When MoGaSi (Fdd2) is calculated with r2SCAN, with independent particles, the extinction coefficient κ of the film at a wavelength of 365 nm is 1.76 and the Re(ñ) of the film at 365 nm is 3.82.

When Ir<sub>2</sub>Te<sub>5</sub> (Pbcn) is calculated with r2SCAN+rVV10, with independent particles, the extinction coefficient κ of the film at a wavelength of 365 nm is 3.05 and the Re(ñ) of the film at 365 nm is 3.50.

When AlNiTa (Amm2) is calculated with r2SCAN, with independent particles, the extinction coefficient κ of the film at a wavelength of 365 nm is 2.51 and the Re(ñ) of the film at 365 nm is 2.52.

We ran r2SCAN, with independent particles on HfTe<sub>5</sub> (Cmcm) and found that its extinction coefficient κ of the film at a wavelength of 365 nm is 1.78 and its Re(ñ) of the film at 365 nm is 2.59.

We ran r2SCAN, with independent particles on Sn<sub>2</sub>La<sub>4</sub>O (I4/mmm) and found that its extinction coefficient κ of the film at a wavelength of 365 nm is 2.06 and its Re(ñ) of the film at 365 nm is 2.14.

When Al<sub>3</sub>AgAs<sub>2</sub>Te<sub>2</sub> (P-4m2) is calculated with r2SCAN with the gap of HSE06, with independent particles, the extinction coefficient κ of the film at a wavelength of 365 nm is 0.41 and the Re(ñ) of the film at 365 nm is 3.78.

We ran r2SCAN, with independent particles on TaSc<sub>3</sub>N<sub>4</sub> (P6<sub>3</sub>/mmc) and found that its extinction coefficient κ of the film at a wavelength of 365 nm is 1.69 and its Re(ñ) of the film at 365 nm is 2.67.

When TaSbO<sub>4</sub> (Pna2<sub>1</sub>) is calculated with r2SCAN with the gap of HSE06, with independent particles, the extinction coefficient κ of the film at a wavelength of 365 nm is 0.00 and the Re(ñ) of the film at 365 nm is 2.48.

We ran r2SCAN+rVV10, with independent particles on Pd<sub>2</sub>HgTe<sub>3</sub> (P-3m1) and found that its extinction coefficient κ of the film at a wavelength of 365 nm is 2.12 and its Re(ñ) of the film at 365 nm is 1.43.

When Ni<sub>2</sub>TiHfGe<sub>2</sub> (P-4m2) is calculated with r2SCAN with the gap of HSE06, with independent particles, the extinction coefficient κ of the film at a wavelength of 365 nm is 2.72 and the Re(ñ) of the film at 365 nm is 3.65.

We ran r2SCAN with the gap of HSE06, with independent particles on half-Heusler NiZrGe (F-43m) and found that its extinction coefficient κ of the film at a wavelength of 365 nm is 2.83 and its Re(ñ) of the film at 365 nm is 4.48.

When rock-salt ScSe (Fm-3m) is calculated with r2SCAN, with independent particles, the extinction coefficient κ of the film at a wavelength of 365 nm is 0.47 and the Re(ñ) of the film at 365 nm is 2.24.